First-principles data

Co4GdSn6 (I-42m) / DFT-r2SCAN / conventional cell volume: 414.7 Å³ / number of formula units Z: 2
AlInLi2Te4 (I-4) / HSE12 / unit cell volume: 502.4 Å³ / number of formula units Z: 2
BrCl4Na5 (R-3m) / PET-OMat-S (machine-learned potential) / unit cell volume (hexagonal axes): 719.1 Å³ / number of formula units Z: 3 / volume per atom: 23.97 Å³
HfInIr2 (I4/mmm) / optPBE-vdW / unit cell volume (8 atoms): 138.8 Å³
As4K2NiTa2 (C222) / r2SCAN+rVV10 / conventional cell volume (18 atoms): 438.7 Å³
Cu7Pt4 (P-1) / DFT-r2SCAN / cell volume (Z = 1): 143.6 Å³ / volume per atom: 13.05 Å³
Na3AgAu2C6 (C2/m) / optB86b-vdW / cell volume: 431.7 Å³ / number of formula units Z: 2
Al4Mg (R-3m) / PET-OMat-S (machine-learned potential) / volume of the unit cell (hexagonal axes, 15 atoms): 263.5 Å³ / volume per atom: 17.57 Å³
BaPRbTe4 (P2_1/m) / r2SCAN+rVV10 / volume of the conventional unit cell (Z = 2): 537.6 Å³
Fe3O6Ti (Cm) / r2SCAN+U / volume of the conventional unit cell (Z = 2): 212.8 Å³ / volume per atom: 10.64 Å³
CdGe2S5Si (Cm) / PET-OMat-S (machine-learned potential) / unit cell volume (18 atoms): 398.9 Å³
Al2AsP (P3m1) / DFT-PBE / volume of the conventional unit cell: 88.62 Å³ / number of atoms in the cell: 4
LiBeP (F-43m) / DFT-r2SCAN / unit cell volume: 154.6 Å³ / number of formula units Z: 4
C2NbSiTi2 (P-6m2) / DFT-PBE / unit-cell volume (12 atoms): 149.0 Å³ / volume per atom: 12.42 Å³
ZrNBr (R-3m) / rev-vdW-DF2 / unit-cell volume (hexagonal axes): 337.8 Å³ / number of atoms in the cell: 18
CaLu2O4 (Cmcm) / r2SCAN+D3(BJ) / cell volume: 369.2 Å³ / number of formula units Z: 4 / volume per atom: 13.19 Å³